| compound | symmetry | functional | result | observed |
|---|---|---|---|---|
| BaAu₆Al₄ | #1 | DFT-r2SCAN | electric field gradient (EFG) V_zz at barium nuclei 3.89 ×10²¹ V/m²; asymmetry parameter of the electric field gradient at Ba 0.93; magnitude of C_Q(Ba) 22.2 MHz; frequency of the uppermost Ba NQR line 12.6 MHz | - |
| CoAl | #59 | PBEsol+DMFT | largest long-lived d-shell local moment in the paramagnetic state 0.274 μ_B; largest equal-time local magnetic moment of any d shell 1.395 μ_B; quasiparticle mass enhancement factor m*/m_b 1.529 | - |
| RuSbAs | #14 | DFT-r2SCAN | hull distance 20 meV per atom; E_coh per atom 4.25 eV/atom; mass density 8.62 g/cm³; formation enthalpy with spin-orbit coupling -0.347 eV/atom | RuSbAs (loellingite, Pnnm): density 8.45 g/cm³ (298 K) |
| NbVO₅ | #129 | DFT-PBEsol | E_form -2.56 eV/atom | - |